Calculated properties

According to BLYP, Au1 Cs1 H3 in I4/mmm has a cell volume V of 444.1 Å³ and a number of formula units Z of 4.

According to r2SCAN meta-GGA, Co1 P1 S1 in Pca21 has a unit cell volume (Z = 4) of 157.8 Å³.

According to DFT (PBEsol), Hg1 I3 K1 in Pm-3m has a unit cell volume of 204.7 Å³ and a number of formula units Z of 1.

According to r2SCAN+rVV10, HfMo5 in Cmmm has a unit cell volume (Z = 2) of 194.5 Å³.

According to HSE06 hybrid DFT, Be2 Ge1 N4 Si1 in P-4m2 has a cell volume of 69.36 Å³, a number of formula units Z of 1 and a volume per atom of 8.670 Å³.

At the r2SCAN meta-GGA level, O6 Te2 Ti1 in P21/c shows a volume of the unit cell (Z = 2) of 236.7 Å³.

At the DFT (PBEsol) level, Ba1 Bi1 Ca2 Pb1 S1 Sb1 in I4mm shows a unit-cell volume (14 atoms) of 461.3 Å³ and a volume per atom of 32.95 Å³.

According to DFT (PBE), Cu2Sb in P4/nmm has a unit cell volume (6 atoms) of 99.90 Å³.